DFT-r2SCAN predicts that AlTi3N4 (Pm-3m) has a bare plasma frequency ωpl of 6.62 eV, a root-mean-square Fermi velocity of 6.52 ×10⁵ m/s and a resistivity–mean free path product (ρλ) of 7.59 ×10⁻¹⁶ Ω m².
DFT-r2SCAN gives Ta3RuPt2 (Pmma, no. 51) a bare plasma frequency ωpl of 4.58 eV, a root-mean-square Fermi velocity of 3.86 ×10⁵ m/s, a resistivity–mean free path product (ρλ) of 9.81 ×10⁻¹⁶ Ω m², an ωp,min of 3.52 eV, a Drude plasma energy (maximum over directions) of 5.50 eV and a resistivity × MFP along the best axis of 6.71 ×10⁻¹⁶ Ω m².